When Pd3Ca4Ge (Pmm2) is calculated with r2SCAN meta-GGA, the calculated E_gap is 0.0 eV. We ran DD-RSH-CAM with spin-orbit coupling on ordered AlSb0.5As0.5 (R3m) and found that its calculated E_gap is 1.1 eV. We ran DFT (PBEsol) on Sc3BSn (Pm-3m) and found that its calculated E_gap is 0.0 eV. When Ga2BeI4 (Cm) is calculated with HSE06 hybrid DFT, the calculated E_gap is 2.8 eV. We ran r2SCAN+rVV10 on FeSe2F2 (Cmmm) and found that its calculated E_gap is 0.0 eV. When CeHBrCl (P6_3mc) is calculated with r2SCAN+rVV10, the calculated E_gap is 0.8 eV. When AlInAsBi (Pmm2) is calculated with HSE06 hybrid DFT, the calculated E_gap is 0.0 eV. We ran HSE06 hybrid DFT on Mn3LiS4F2 (P-3m1) and found that its calculated E_gap is 0.0 eV. When Al2ZnS4 (Pm) is calculated with HSE06 hybrid DFT, the calculated E_gap is 3.0 eV. In the lab, Al2ZnS4 (layered hexagonal) shows a band gap of 4.36 eV. When a configurationally random alloy of LaV0.75Fe0.25O3 (P2_1/c) is calculated with HSE06 hybrid DFT, the calculated E_gap is 1.9 eV. We ran DFT (PBEsol) on ordered Hf0.75Zr0.25O2 (P-4m2) (under biaxial strain of -2.25% in the (100) plane) and found that its calculated E_gap is 4.2 eV. We ran r2SCAN meta-GGA on Sn4PtY2 (Amm2) and found that its calculated E_gap is 0.0 eV.